Calculations on AtCa<sub>2</sub>NaO<sub>6</sub> (P2<sub>1</sub>/c) with r²SCAN yield a formation enthalpy of -1.82 eV/atom.
With PBE+D3, we obtain for Cu4O3 (I41/amd) a formation enthalpy of -0.42 eV/atom.
With r²SCAN, we obtain for Co<sub>8</sub>CuY<sub>3</sub> (R3m) a net magnetic moment μ of 0.84 μB per atom.
With r²SCAN, we obtain for La<sub>2</sub>NiSi (Amm2) a formation enthalpy of -0.57 eV/atom.
Calculations on the Mössbauer signal from 121Sb nuclei in BaCoO<sub>5</sub>Sb (C2/c) with r²SCAN yield a δ<sub>IS</sub> (Sb, rel. to InSb) of 7.93 mm/s, a Sb quadrupole coupling constant of -3.08 mm/s, a principal EFG component V<sub>zz</sub> at the Sb site of 7.01 ×10²¹ V/m² and a Sb quadrupolar asymmetry parameter η<sub>Q</sub> of 0.47.
With r²SCAN, we obtain for Na4Rh3VS8 (R-3m) a θ<sub>CW</sub> of -25 K.
Calculations on Br substituting for S (site 1 of 2) in SnPtS2Te2 (P3m1) (1 in 8) with vdW-DF yield an average DOS within approximately ±0.4 eV of the Fermi level of 0.382 states/eV per atom.
Calculations on Rb3PtH5 (P4/mbm) with r²SCAN (remark: without LO-TO splitting) yield a maximum zone-center phonon frequency (no LO-TO splitting) of 2099 cm⁻¹.